DFT results

Tl2InTiBr6 [P-1] by r2SCAN+U+rVV10 → nearest-neighbour Ti–Br distance 2.58 Å, nearest-neighbour In–Br distance 3.16 Å, nearest-neighbour Tl–Br distance 3.30 Å
AlKCs₂H₆ [Fm-3m, No. 225] by r²SCAN → nearest-neighbour Al–H distance 1.78 Å, nearest-neighbour K–H distance 2.64 Å, nearest-neighbour Cs–H distance 3.16 Å